Calculated properties

Formula	Space group	Theory	Result
D019 MoCo3	P63/mmc	DFT-PBEsol	unit cell volume 88.63 Å³; number of atoms in the cell 8; volume per atom 11.08 Å³
tetragonal Li2MgZnAs2	P-4m2	BEEF-vdW	volume of the conventional unit cell 114.3 Å³; number of formula units Z 1; volume per atom 19.06 Å³